First-principles data

| compound | space group | functional | remark | formation energy [eV per atom] |
|---|---|---|---|---|
| ArCs₂PdBr₆ | No. 225 | r2SCAN+rVV10 | - | -1.02 |
| NiNb₃N₂ | No. 187 | DFT-r2SCAN | - | -0.72 |
| NaAlTe₂ | No. 140 | r2SCANh | - | -0.86 |
| Er3Ir11B4 | Cmmm | DFT-PBE | - | -0.58 |
| AlVO4 | P6422 | DFT-PBE | - | -2.64 |
| RhNiAl₂ | No. 123 | DFT-PBEsol | - | -0.87 |
| KCdSb | No. 194 | r2SCAN+rVV10 | - | -0.49 |
| LaC₆ | No. 194 | DFT-r2SCAN | - | -0.15 |
| Mg₄VO₅ | No. 139 | DFT-r2SCAN | - | -2.81 |
| LiYSe₂ | No. 166 | PET-OMAD-S (machine-learned potential) | - | -1.73 |
| Fe₂NiSi₂ | No. 12 | DFT-r2SCAN | - | -0.29 |
| RuNi | No. 164 | PET-OMat-S (machine-learned potential) | - | 0.11 |
| Ca₂GeSi | No. 38 | DFT-r2SCAN | - | -0.68 |
| Ca₃(CN₂)Te₂ | No. 12 | r2SCAN+rVV10 | - | -1.46 |
| CdZnS₂ | No. 186 | rev-vdW-DF2 | doubtful: it includes the strain energy of another functional's geometry | -0.80 |
| Rb₂PbSnPo₄ | No. 121 | r2SCAN+rVV10 | - | -0.60 |